Simulation summary

trigonal Ba2TeCl2 (space group P-3m1) by DFT (r2SCAN) (remark: doubtful) → direction-averaged hole mass mh (harmonic mean) 1.756 m₀
triclinic C8H12P4 (space group P-1) by rVV10 (remark: doubtful) → direction-averaged hole mass mh (harmonic mean) 1.268 m₀